Simulation summary

When AlTcCr₂Si₅ (space group I4mm) is calculated with r2SCAN, the total magnetic moment per formula unit is 0.00 μB.